[a learned potential, harmonic, on a structure that the potential relaxed and DFT didn't] potassium iron oxide (KFeO2) (Pna21): frequency of the softest zone-centre optic mode with a machine-learning interatomic potential (negative when imaginary) = 67 cm-1, highest Γ-point phonon frequency without LO-TO splitting (machine-learning potential) = 775 cm-1, MLIP-predicted frequency of the softest cell-doubling mode (negative for an unstable mode) = 21 cm-1, most negative phonon frequency (MLIP, 0 if no imaginary modes) = 0 cm-1, maximum phonon frequency (machine-learning potential) = 775 cm-1, average phonon frequency from a machine-learning interatomic potential = 297 cm-1